Computed values

Crystal, Symmetry, Method, Result
C₃P₂S₄U₉, "P3̄m1, #164", r2SCAN meta-GGA, volume of the conventional unit cell (Z = 1) 361.3 Å³
CGeSi, "P3m1, #156", PET-OMat-S (machine-learned potential), volume of the conventional unit cell 85.58 Å³; number of atoms in the cell 6
Rh₂SrZn, "R3̄m, #166", r2SCAN meta-GGA, "volume of the conventional unit cell (hexagonal axes, 12 atoms) 266.0 Å³"
AsCl₆K₂Tl, "R3, #146", r²SCAN+D4, volume of the conventional unit cell (hexagonal axes) 926.8 Å³; number of atoms in the cell 30
Ag₂PdS₄W, "P4̄2m, #111", HSE06 hybrid DFT, volume of the conventional unit cell (Z = 1) 211.1 Å³
CrF₇Sn, "P2₁/c, #14", r2SCAN meta-GGA, volume of the conventional unit cell (Z = 4) 453.2 Å³
MoRh₃Ru₃Ta, "P6̄m2, #187", OFR2, volume of the conventional unit cell 112.6 Å³; number of formula units Z 1
BaO₄S, "I4₁/amd, #141", r2SCAN meta-GGA, volume of the conventional unit cell (24 atoms) 346.1 Å³
CGe₂O₂, "I4̄m2, #119", PBE+D3(BJ), volume of the conventional unit cell 121.6 Å³; number of atoms in the cell 10; volume per atom 12.16 Å³
Al₆Ba₆O₁₈SrYb₂, "Pnnm, #58", r2SCAN meta-GGA, volume of the conventional unit cell 1051 Å³; number of formula units Z 2; volume per atom 15.92 Å³
AlGa₄InRb₄, "Imm2, #44", DFT (PBEsol), volume of the conventional unit cell 613.8 Å³; number of formula units Z 2
HCoS2, Cmcm, DFT-LDA, volume of the conventional unit cell 210.1 Å³; number of formula units Z 4
ScSb2Se2S2Br, C2/m, SevenNet-0+D3(BJ) (machine-learned potential), volume of the conventional unit cell (Z = 2) 378.4 Å³
In₂Sb₄SnZn, "Amm2, #38", PET-OMAD-S+D3(BJ) (machine-learned potential), volume of the conventional unit cell (Z = 2) 502.9 Å³
Ge₂HfO₈Ti, "Cm, #8", SevenNet-0+D3(BJ) (machine-learned potential), volume of the conventional unit cell 282.3 Å³; number of formula units Z 2; volume per atom 11.76 Å³
Rb3K2AuSb2, R-3m, r²SCAN+SOC, volume of the conventional unit cell (hexagonal axes) 928.5 Å³; number of formula units Z 3